DFT results

- BaZnSi in P63/mmc: TM conventional cell volume 156.0 Å³, number of atoms in the cell 6
- hafnium oxysulfide (HfOS) in P213: WC volume of the unit cell (Z = 4) 181.0 Å³, volume per atom 15.08 Å³
- K2MnSnBr6 in R-3: r2SCAN+U+rVV10 volume of the conventional unit cell (hexagonal axes, Z = 3) 972.3 Å³
- MoNi15Si24 in P3m1: DFT (r2SCAN) conventional cell volume (Z = 1) 524.0 Å³, volume per atom 13.10 Å³
- Cs2NaAsF6 in Fm-3m: DFT (LDA) unit cell volume (Z = 4) 646.9 Å³
- Sc2Fe in P-1: DFT (r2SCAN) unit cell volume (Z = 2) 119.0 Å³
- CaGe2 in I4/mmm: DFT (PBEsol) unit-cell volume (6 atoms) 128.4 Å³
- SnNb2O7 in Cc: r2SCAN+rVV10 unit cell volume (Z = 4) 479.2 Å³
- TlSe-type TlInS2 in I4/mcm: r2SCAN+rVV10 volume of the conventional unit cell 404.8 Å³, number of formula units Z 4
- Rb2CdSe2O6 in R-3m: DFT (PBE) unit cell volume (hexagonal axes) 599.3 Å³, number of formula units Z 3
- InBN2 in R3m: PET-OMat-S (machine-learned potential) volume of the conventional unit cell (hexagonal axes, Z = 3) 129.1 Å³, volume per atom 10.76 Å³
- CuHfZr in C2/m: SevenNet-l3i5 (machine-learned potential) (remark: doubtful: it relaxed to a cell whose proportions differ from the given one's by over 8%) cell volume (12 atoms) 231.1 Å³, volume per atom 19.26 Å³
- ditantalum boride (Ta2B) in I4/m: DFT (r2SCAN) unit cell volume (12 atoms) 162.8 Å³
- Lu2Mn2O3Se2 in I4/mmm: PET-OMat-S (machine-learned potential) (remark: not the ground state) cell volume (Z = 2) 301.6 Å³
- Fe9F31 in P1: r2SCAN+U conventional cell volume 527.6 Å³, number of atoms in the cell 40
- TaAl in P4/mmm: SevenNet-0 (machine-learned potential) volume of the conventional unit cell 33.36 Å³, number of atoms in the cell 2
- chalcopyrite lithium indium telluride: DFT (r2SCAN) conventional cell volume (16 atoms) 534.2 Å³, volume per atom 33.39 Å³
- ScWC in Imma: DFT (PBEsol) unit cell volume (Z = 8) 337.9 Å³
- CuW3TeI5 in P-1: r2SCAN+rVV10 cell volume 600.2 Å³, number of formula units Z 2, volume per atom 30.01 Å³
- K3OF in R-3: DFT (r2SCAN) unit-cell volume (hexagonal axes) 688.2 Å³, number of formula units Z 6
- KLiSiP2 in C2/m: DFT (r2SCAN) cell volume V (Z = 4) 442.0 Å³, volume per atom 22.10 Å³
- NaCuTe in P63/mmc: r2SCAN+rVV10 unit-cell volume (6 atoms) 139.5 Å³
- Ni2SeO in P4/mmm: CHGNet 0.3.0 (machine-learned potential) volume of the unit cell 49.09 Å³, number of formula units Z 1
- Al3WMo4O20 in P-1: r2SCAN+U unit cell volume (56 atoms) 781.8 Å³
- BaSrAlNbO6 in F-43m: DFT (LDA) unit cell volume (Z = 4) 471.2 Å³
- SrCa3Cu2 in C2/m: DFT (r2SCAN) cell volume V 776.2 Å³, number of formula units Z 4
- KAuSe in Cmcm: OFR2 unit-cell volume 344.5 Å³, number of atoms in the cell 12
- n = 3 Ruddlesden–Popper Sr4Ti3O10: AM05 unit cell volume (Z = 2) 426.9 Å³, volume per atom 12.56 Å³
- Ca2Y2BeN4 in I4/mmm: DFT (r2SCAN) cell volume V (Z = 6) 780.3 Å³, volume per atom 14.45 Å³
- ScInO3 in C2/m: SevenNet-0+D3(BJ) (machine-learned potential) volume of the conventional unit cell (20 atoms) 255.8 Å³
- In2BiSbSe4Te2 in Cm: r2SCAN+D3(BJ) volume of the conventional unit cell (20 atoms) 571.8 Å³
- PtRuNi2Si4 in Pm: DFT (PBE) unit cell volume 107.5 Å³, number of formula units Z 1